{"formula": "GaHfRh2", "sg": "Fm-3m, No. 225", "xc": "r²SCAN", "net moment per formula unit [μB]": 0.41}
{"formula": "F6Li2V", "sg": "P-3m1, No. 164", "xc": "GGA-PBE", "remark": "another spin order may be lower", "net moment per formula unit [μB]": 1.00}
{"formula": "Co4NiRu", "sg": "P-6m2, No. 187", "xc": "GGA-PBEsol", "remark": "another spin order may be lower", "net moment per formula unit [μB]": 6.53}
{"formula": "BiCrO3", "sg": "R3c", "xc": "r2SCAN+U", "net moment per formula unit [μB]": 0.00}